Calculated properties

1. monoclinic MgZn₇Ge₄O₁₆ in P2/m, #10: r2SCAN unit cell volume 287.8 Å³, number of formula units Z 1
2. triclinic BiTiNbO₆ in P1, #1: r²SCAN+U volume of the unit cell 242.5 Å³, number of formula units Z 2
3. orthorhombic NaLaZr₂O₆ in Amm2, #38: PBEsol conventional cell volume 278.0 Å³, number of formula units Z 2
4. GeBr2Cl in C2/m: r²SCAN+D4 unit-cell volume (16 atoms) 544.0 Å³, volume per atom 34.00 Å³
5. Mg3ZnO4 in C2/m: PET-OMat-S (machine-learned potential) cell volume 156.5 Å³, number of formula units Z 2
6. WCo2Ni in P4/mmm: r2SCAN unit cell volume (4 atoms) 45.50 Å³, volume per atom 11.38 Å³
7. tetragonal ordered Ta₂Si₀.₇₅Ge₀.₂₅ in P422, #89: OFR2 volume of the conventional unit cell 192.4 Å³, number of atoms in the cell 12
8. monoclinic SbBiN₂O in Cc, #9: r2SCAN cell volume (20 atoms) 329.2 Å³
9. Sc6Cd5Si in Cmmm: HISS volume of the unit cell 507.5 Å³, number of formula units Z 2, volume per atom 21.14 Å³
10. tetragonal Ir₁₂Co₂Ni in I4/m, #87: r2SCAN cell volume (30 atoms) 411.1 Å³
11. hexagonal LiC₆ in P6/mmm, #191: r2SCAN unit cell volume 59.01 Å³, number of formula units Z 1
12. triclinic BiGeSe₄ in P1̄, #2: r²SCAN+rVV10 unit-cell volume (Z = 2) 360.2 Å³
13. tetragonal CaPdSn₆ in P4/mmm, #123: AM05 unit cell volume (8 atoms) 220.8 Å³
14. orthorhombic YPd₃In₂ in Pnma, #62: r2SCAN volume of the conventional unit cell (Z = 4) 457.9 Å³
15. trigonal Ca₂ScInSe₅ in P3̄m1, #164: r2SCAN cell volume V 491.4 Å³, number of formula units Z 2, volume per atom 27.30 Å³
16. triclinic Rb₃CrS₃ in P1̄, #2: r²SCAN+rVV10 volume of the unit cell 835.2 Å³, number of atoms in the cell 28